Calculated properties

- Mo2NbPt in P4_2/mmc: PBEsol unit cell volume (8 atoms) 126.0 Å³
- AlTaCl8 in P2: PET-OMat-S+D3(BJ) (machine-learned potential) unit cell volume 281.4 Å³, number of formula units Z 1, volume per atom 28.14 Å³
- C3Si3Sn2 in P3m1: RPBE unit cell volume 128.3 Å³, number of atoms in the cell 8
- Na3As-type Li3P: SevenNet-l3i5+D3(BJ) (machine-learned potential) unit cell volume 110.3 Å³, number of formula units Z 2
- LaCuO3 in R-3c: PBEsol unit cell volume (hexagonal axes) 338.1 Å³, number of atoms in the cell 30, volume per atom 11.27 Å³
- MoO5V in Amm2: PBEsol unit cell volume 170.8 Å³, number of atoms in the cell 14
- Sb2TaTi5 in P-4m2: HSE06 unit cell volume (8 atoms) 140.4 Å³, volume per atom 17.55 Å³
- Sr in Im-3m: r2SCAN unit cell volume (2 atoms) 111.2 Å³
- rock-salt NbC in Fm-3m: PBE unit cell volume 90.06 Å³, number of atoms in the cell 8
- Fr2HgPoS in P2_1/m: r2SCAN+rVV10 unit cell volume (Z = 2) 449.2 Å³
- SSb in P-3m1: rVV10 unit cell volume 317.4 Å³, number of formula units Z 6
- Ca6HfS8 in Fm-3m: HSE06 unit cell volume (Z = 4) 1447 Å³
- Au4Ca2GaGe3 in P-4m2: PET-OMat-S (machine-learned potential) unit cell volume (Z = 1) 211.3 Å³
- Ni3Ga in I4/mmm: OFR2 unit cell volume (8 atoms) 87.66 Å³
- Bi4S3Te3 in C2/m: PET-MAD-S 1.6+D3(BJ) (machine-learned potential) unit cell volume 606.6 Å³, number of formula units Z 2
- NW in P6_3mc: PET-MAD-S 1.6 (machine-learned potential) unit cell volume (4 atoms) 47.38 Å³
- Pb3Bi2S6 in Cmcm: revTPSS unit cell volume 1141 Å³, number of formula units Z 4, volume per atom 25.94 Å³
- Ba24Nb15O64Sn in R3m: r2SCAN unit cell volume (hexagonal axes) 5454 Å³, number of formula units Z 3
- Ti3Mo13 in Amm2: r2SCAN unit cell volume 499.5 Å³, number of atoms in the cell 32
- Sr2CoInO5 in Ima2: r2SCAN unit cell volume 488.2 Å³, number of atoms in the cell 36, volume per atom 13.56 Å³
- NiCo2Ga3 in P4/mmm: SevenNet-0 (machine-learned potential) (remark: doubtful: it relaxed to a cell whose proportions differ from the given one's by over 8%) unit cell volume (6 atoms) 72.44 Å³, volume per atom 12.07 Å³
- α-AgAlO2: HSE06 unit cell volume (hexagonal axes, Z = 3) 132.5 Å³, volume per atom 11.04 Å³
- AlCu2InNi2Ti2 in P-4m2: r2SCAN unit cell volume 109.0 Å³, number of formula units Z 1, volume per atom 13.63 Å³
- AlInLi2SSe3 in P1: HSE06 unit cell volume (8 atoms) 189.9 Å³